First-principles data

We ran r2SCAN+U on KV(SO4)2 in R-3 (300 K) and found that its frequency below which heat is carried (50%) is 73 cm-1 and its frequency below which heat is carried (90%) is 332 cm-1.
We ran r2SCAN+rVV10 on SeS in P1 (300 K) and found that its frequency below which heat is carried (50%) is 34 cm-1 and its frequency below which heat is carried (90%) is 103 cm-1.
We ran r2SCAN+rVV10 on SbTeI in C2/m (600 K) and found that its frequency below which heat is carried (50%) is 31 cm-1 and its frequency below which heat is carried (90%) is 121 cm-1.
We ran r2SCAN+U+rVV10 on MoCl3 in P-31c (600 K) and found that its frequency below which heat is carried (50%) is 47 cm-1 and its frequency below which heat is carried (90%) is 103 cm-1.
We ran r2SCAN meta-GGA on Ta4Ir5Sb5 in I-4 (at 600 K) and found that its frequency below which heat is carried (50%) is 49 cm-1 and its frequency below which heat is carried (90%) is 110 cm-1.
When BaVO3Cl in Pnma (300 K) is calculated with r2SCAN meta-GGA, the frequency below which heat is carried (50%) is 98 cm-1 and the frequency below which heat is carried (90%) is 469 cm-1.
We ran r2SCAN+U on FeScTeO6 in P42nm (at 300 K) and found that its frequency below which heat is carried (50%) is 83 cm-1 and its frequency below which heat is carried (90%) is 180 cm-1.
We ran r2SCAN meta-GGA on LaOS in Cmce (at 300 K) and found that its frequency below which heat is carried (50%) is 58 cm-1 and its frequency below which heat is carried (90%) is 269 cm-1.
When PrV2O6(IO3) in Pbcm (300 K) is calculated with r2SCAN meta-GGA, the frequency below which heat is carried (50%) is 59 cm-1 and the frequency below which heat is carried (90%) is 353 cm-1.
We ran r2SCAN meta-GGA on 15R-ZnS in R3m (300 K) and found that its frequency below which heat is carried (50%) is 50 cm-1 and its frequency below which heat is carried (90%) is 96 cm-1.
When Sr2BN2I in P2_1/m (300 K) is calculated with r2SCAN meta-GGA, the frequency below which heat is carried (50%) is 44 cm-1 and the frequency below which heat is carried (90%) is 128 cm-1.
When PdS2O6F2 in P-3 (at 300 K) is calculated with r2SCAN+rVV10, the frequency below which heat is carried (90%) is 124 cm-1.
When Mg2ZnBN3 in P6_3/mmc (300 K) is calculated with r2SCAN meta-GGA, the frequency below which heat is carried (50%) is 122 cm-1 and the frequency below which heat is carried (90%) is 258 cm-1.
We ran r2SCAN meta-GGA on Ta2NiRuSn2 in I-42d (at 300 K) and found that its frequency below which heat is carried (50%) is 55 cm-1 and its frequency below which heat is carried (90%) is 122 cm-1.
We ran r2SCAN+rVV10 on Ba2GeSe2S2 in P2_1/m (600 K) and found that its frequency below which heat is carried (50%) is 31 cm-1 and its frequency below which heat is carried (90%) is 80 cm-1.
When ordered Mg0.5Zn0.5Te in Cm (300 K) is calculated with r2SCAN+rVV10, the frequency below which heat is carried (50%) is 32 cm-1 and the frequency below which heat is carried (90%) is 72 cm-1.